{"formula": "Ge2STe", "sg": "P21/m", "case": "(110) surface, 13.1 Å film", "xc": "r2SCAN", "surface energy [J/m2]": 0.18}
{"formula": "strontium gold arsenide SrAuAs", "sg": "No. 187", "case": "(11-20)-oriented surface, 8.9 Å film", "xc": "optPBE-vdW", "remark": "doubtful: it includes the strain energy of another functional's geometry", "surface energy [J/m2]": 0.82}
{"formula": "Zn2TeS (1 0 0) surface", "sg": "No. 33", "xc": "r2SCAN+rVV10", "surface energy [J/m2]": 0.48}
{"formula": "OF2 (oxygen difluoride)", "sg": "No. 41", "case": "(1 0 2)-oriented surface", "xc": "r2SCAN+rVV10", "surface energy [J/m2]": 0.10}
{"formula": "C4H6MnO6 (0 1 0) surface", "sg": "No. 19", "case": "top layer H, then HO, O, H (out of C2H), half a plane of H, 2 C (out of C2H) and O", "xc": "r2SCAN+U+rVV10", "surface energy [J/m2]": 0.40}
{"formula": "Cd5MnO4(OH)7F2 (10-10) surface", "sg": "No. 156", "case": "no spin", "xc": "r2SCAN+rVV10", "remark": "perhaps lowered by a distortion", "surface energy [J/m2]": 0.41}
{"formula": "barium calcium silver antimonide BaCaAg2Sb2", "sg": "No. 164", "case": "(0001)-oriented surface, top layer half a plane of Ca, then Ag", "xc": "r2SCAN+rVV10", "surface energy [J/m2]": 0.90}
{"formula": "zincblende magnesium telluride (1 0 0) surface", "xc": "r2SCAN+rVV10", "surface energy [J/m2]": 0.64}
{"formula": "HfFeP", "sg": "P-62m", "case": "(11-20) surface", "xc": "r2SCAN", "surface energy [J/m2]": 2.25}
{"formula": "intermetallic TiTa2Mo (0 1 0) surface", "sg": "No. 71", "case": "9.2 Å film", "xc": "EAM (force field)", "surface energy [J/m2]": 1.88}
{"formula": "manganese aluminum chromium selenide Mn2AlCr3Se8", "sg": "No. 166", "case": "(11-23)-oriented surface", "xc": "r2SCAN", "surface energy [J/m2]": 0.75}
{"formula": "intermetallic Fe4Pt (3 1 0) surface", "sg": "No. 87", "xc": "r2SCAN", "surface energy [J/m2]": 2.26}
{"formula": "B3 zinc oxide (1 1 0) surface", "case": "top layer ZnO, then ZnO", "xc": "r2SCAN", "surface energy [J/m2]": 1.15}
{"formula": "Zr4NbC4", "sg": "I4/m", "case": "(001) surface", "xc": "r2SCAN", "surface energy [J/m2]": 1.71}
{"formula": "manganese gallium germanide Mn4GaGe", "sg": "No. 129", "case": "(2 0 1)-oriented surface", "xc": "r2SCAN", "surface energy [J/m2]": 1.48}
{"formula": "EuCuO2", "sg": "R-3m", "case": "(0001) surface, ending in half a plane of Cu over O", "xc": "r2SCAN", "surface energy [J/m2]": 1.31}
{"formula": "LiMg3Ir2GaGe (0001) surface", "sg": "No. 164", "xc": "r2SCAN+rVV10", "surface energy [J/m2]": 0.57}
{"formula": "Mg6GaSn2", "sg": "Immm", "case": "(001) surface", "xc": "r2SCAN", "surface energy [J/m2]": 0.69}
{"formula": "barium iridium oxide Ba4Ir2O9", "sg": "No. 164", "case": "(01-12)-oriented surface", "xc": "r2SCAN", "surface energy [J/m2]": 0.50}
{"formula": "tantalum vanadium chromium carbide TaVCrC2", "sg": "No. 160", "case": "(11-20)-oriented surface, 7.4 Å film", "xc": "PBEsol", "surface energy [J/m2]": 3.40}
{"formula": "ScCuGe", "sg": "F-43m", "case": "(311) surface", "xc": "r2SCAN", "surface energy [J/m2]": 1.77}
{"formula": "L12 Pt3In (1 1 0) surface", "sg": "No. 221", "case": "top layer half a plane of Pt, then PtIn", "xc": "r2SCAN", "surface energy [J/m2]": 1.58}
{"formula": "Ba10Sb4O3 (1 0 1) surface", "sg": "No. 139", "xc": "r2SCAN", "surface energy [J/m2]": 0.41}
{"formula": "half-Heusler NaCdAs (1 1 0) surface", "case": "9.2 Å film", "xc": "SCAN+rVV10", "remark": "doubtful: it includes the strain energy of another functional's geometry", "surface energy [J/m2]": 0.49}